DFT results

According to r2SCAN+U, Zn2FeF6 (space group C2/m) has a K0 of 59 GPa.
At the r2SCAN meta-GGA level, In₂IrO₆ (space group Pnnm, no. 58) shows a K0 of 118 GPa.
According to r2SCAN+rVV10, hexagonal antiperovskite Ba₃SbN (space group P6₃/mmc, no. 194) has a K0 of 31 GPa.
According to r2SCAN meta-GGA, Y3CoNi8 (space group R-3m) has a K0 of 137 GPa.
According to r2SCAN meta-GGA, Y3Pt4Ge6 (space group P21/m) has a K0 of 130 GPa.
At the r2SCAN meta-GGA level, BaCu₂Si₂O₇ (space group Pnma, no. 62) shows a K0 of 94 GPa.
According to MACE-MPA-0 (machine-learned potential), VFe₂ (space group Immm, no. 71) has a K0 of 170 GPa.
According to r2SCAN meta-GGA, Mg₂Pd₂Bi (space group P4/mbm, no. 127) has a K0 of 86 GPa.
At the r2SCAN meta-GGA level, YAgGe (space group F-43m, no. 216) shows a K0 of 83 GPa.
According to r2SCAN meta-GGA, IrPt₃Sn₄ (space group P2/m, no. 10) has a K0 of 151 GPa.
At the r2SCAN meta-GGA level, ordered PdGe₀.₇₅Si₀.₂₅ (space group Pm, no. 6) shows a K0 of 142 GPa.
At the r2SCAN meta-GGA level, MgTi₄SnC₂ (space group P-6m2, no. 187) shows a K0 of 121 GPa.